Simulation summary

When substitutional magnesium on the silicon site paired with substitutional magnesium on the silicon site (Mg_Si–Mg_Si) in beta-silicon nitride (space group P63/m, #176) is calculated with HSE06 (remark: the host may rearrange around Mg_Si–Mg_Si(+1); a lower state of Mg_Si–Mg_Si(+1) may be missing), the binding energy (positive if they attract) (Mg_Si(0) + Mg_Si(0) + h⁺ → Mg_Si–Mg_Si(+1)) is 1.88 eV.
When NiAs-type PtSn (space group P63/mmc, #194) is calculated with PBEsol, the density of states within about 0.2 eV of the Fermi level is 0.364 states/eV per atom, the mean Fermi velocity is 9.816 10⁵ m/s, the shear modulus (Hill average) is 47.54 GPa, the Young's modulus (Hill average) is 128.8 GPa, the elastic constant C11 is 186.5 GPa and the elastic constant C12 is 136.7 GPa.
We ran r2SCAN with spin–orbit coupling on tetragonal HoBi2O4Br (space group P4/mmm, #123) and found that its undoped Seebeck coefficient with scattering by density of states (900 K) is -910 μV/K.
When Mg2Cu9In (space group R-3m) is calculated with r2SCAN, the quadrupole coupling size (In) is 177 MHz and the highest NQR line (In) is 29.5 MHz.
We ran r2SCAN on orthorhombic MnCo3Ga2 (space group Cmmm, #65) and found that its mean Bader basin volume (Mn) is 10.5 Å³, its mean Bader basin volume (Co) is 12.2 Å³ and its mean Bader basin volume (Ga) is 11.8 Å³.
When monoclinic BiGa2AlSe6 (space group C2/c, #15) is calculated with r2SCAN+rVV10, the bulk over shear modulus is 2.42, the longitudinal sound speed is 2.44 km/s, the transverse sound speed is 1.26 km/s, the mean sound speed is 1.41 km/s, the Debye temperature is 137 K and the minimum lattice thermal conductivity is 0.30 W/(m K).
We ran r2SCAN on tetragonal MgAg5Ga (space group P4/mmm, #123) and found that its permittivity at 633 nm (ε1) is -21 and its permittivity at 633 nm (ε2) is 8.2.
When cubic La4O (space group Pm-3m, #221) is calculated with r2SCAN+D4, the volume is 28 Å³/atom.
We ran r2SCAN with spin–orbit coupling on Co2RuIr2 (space group C2/m) and found that its orbital moments (spins along b, Co) is 0.071 μB.
We ran r2SCAN on SrIr2Sn2 (space group P4/nmm) and found that its permittivity at 633 nm (ε1) is -4.5 and its permittivity at 633 nm (ε2) is 15.
We ran r2SCAN on a (010) slab of triclinic CaSn2O5 (space group P-1, #2) (outermost layer O, subsurface O and Ca) and found that its calculated gap at face is 1.27 eV.
When SnGe3S8 (space group C2/m) is calculated with r2SCAN+D3(BJ), the lowest optical phonon at the zone centre (negative if imaginary) is 28.94 cm⁻¹.
We ran evGW0@r2SCAN on hexagonal barium nickelate (BaNiO3) (space group P63mc, #186) and found that its calculated band gap is 3.4 eV.
When Co(0001) on S-ended Ti2SC(0001) (211 MAX structure) is calculated with r2SCAN+rVV10, the work of separation is 2.41 J/m², the work of adhesion (at most twice the metal's surface energy) is 2.41 J/m², the contact angle is 93 degrees and the spacing is 2.00 Å.
When GaAl4P2As3 (space group Imm2) is calculated with SOGGA, the formation energy is -0.4 eV/atom.
When substitutional niobium on the hafnium site (Nb_Hf) in monoclinic SrCa3Hf4O12 (space group Pm, #6) (Wyckoff 2c, x = 0.49, y = 0.25, z = 0.96) is calculated with r2SCAN with HSE06 band edges (remark: further charges may be stable), the zero phonon line (hole capture at charge 0) is 4.42 eV, the relaxation energy (hole capture at charge 0) is 1.04 eV, the mean phonon energy (hole capture at charge 0) is 82 meV, the lower bound on the Huang Rhys factor (hole capture at charge 0) is 12.6, the classical barrier to nonradiative capture (hole capture at charge 0) is 2.75 eV and the emission peak if radiative (hole capture at charge 0) is 3.38 eV.
We ran PBEsol on tetragonal Sr2MgPBi (space group P4/mmm, #123) and found that its density of states within about 0.2 eV of the Fermi level is 0.100 states/eV per atom.
We ran r2SCAN on monoclinic Ca3EuTi4O12 (space group Pm, #6) and found that its electrons per atom (filled shells, O 2p) is 5.0 and its band centre from the Fermi level (filled shells, O 2p) is -4.89 eV.
When hexagonal LaHfB4 (space group P6/mmm, #191) is calculated with r2SCAN, the formation energy is -0.7 eV/atom.
We ran r2SCAN on CaAg4In8 (space group I4/mmm) and found that its field gradient Vzz (Ca) is 0.07 ×10²¹ V/m², its field gradient's asymmetry (Ca) is 0.00, its quadrupole coupling size (Ca) is 0.069 MHz, its highest NQR line (Ca) is 0.015 MHz, its field gradient Vzz (Ag) is -1.61 ×10²¹ V/m² and its field gradient's asymmetry (Ag) is 0.04.
We ran r2SCAN on orthorhombic Y2RuB6 (space group Pbam, #55) and found that its bulk modulus is 206 GPa.
When hole carriers in hexagonal BaCuBi (space group P63/mmc, #194) is calculated with r2SCAN with spin–orbit coupling (remark: The undoped crystal's own electrons and holes change the coefficient by 10 μV/K or more up to 10²⁰ per cm³ at 300 K, up to 10²⁰ at 600 K and up to 10²⁰ at 900 K, and the second set's often at heavier doping and lower temperature too. Those values, of which some even have their sign reversed, hang on the overlap, and on giving electrons and holes the same relaxation time. r2SCAN can close a real gap), the Seebeck coefficient at 600 K (doping 1e+18 per cm³) is -21 μV/K, the Seebeck coefficient at 600 K (doping 1e+19 per cm³) is -18 μV/K, the Seebeck coefficient at 600 K (doping 1e+20 per cm³) is 17 μV/K and the Seebeck coefficient at 600 K (doping 1e+21 per cm³) is 29 μV/K.
We ran PET-OMat-S (machine-learned potential) on tetragonal CsRbCa2P2 (space group P4mm, #99) and found that its volume is 35 Å³/atom.
We ran LC-ωPBE on stannite-type CCoTS (based on the r2SCAN crystal structure) and found that its calculated band gap is 6.3 eV.
We ran r2SCAN on rhombohedral BaGe7P12 (space group R-3, #148) and found that its volume is 22 Å³/atom.
We ran r2SCAN on alpha-cobalt(II) orthosilicate and found that its bulk modulus is 152 GPa. Experimentally, it has a bulk modulus of 147.1 GPa (298 K, isothermal).
When orthorhombic MoRhIr2 (space group Amm2, #38) is calculated with r2SCAN, the permittivity at 633 nm (ε1) is 12 and the permittivity at 633 nm (ε2) is 46.
We ran r2SCAN+rVV10 on orthorhombic Sr6Br7Cl5 (space group Amm2, #38) and found that its electron density of states mass is 0.41 m_e, its effective density of conduction states at 300 K is 6.6e+18 per cm³, its distance to the next conduction band is 0.37 eV, its hole mass is 5.6 m_e, its hole density of states mass is 4.2 m_e and its effective density of valence states at 300 K is 2.2e+20 per cm³.
We ran r2SCAN on Li migration by the interstitial mechanism in GaSb (zinc-blende, charge +1) and found that its migration barrier (in all three dimensions) is 0.40 eV.
We ran r2SCAN+U+rVV10 on CsNaMn2Br6 (space group C2/c) and found that its quadrupole coupling size (Na) is 0.567 MHz, its highest NQR line (Na) is 0.315 MHz, its field gradient Vzz (Mn) is 3.37 ×10²¹ V/m², its field gradient's asymmetry (Mn) is 0.90, its quadrupole coupling size (Mn) is 26.9 MHz and its highest NQR line (Mn) is 7.22 MHz.
We ran r2SCAN+rVV10 on amorphous Te0.7Ge0.22Se0.08 (remark: a learned potential made the glass) and found that its density is 5.350 g/cm³, its Young's modulus is 19.697 GPa, its mean coordination is 2.580, its mean bond length is 2.678 Å and its formation energy is 0.046 eV/atom.
We ran r2SCAN on a (100) slab of monoclinic Cu3V2O9(O2) (space group C2/m, #12) (outermost layer 2 O, subsurface 4 Cu) and found that its work function is 6.3 eV.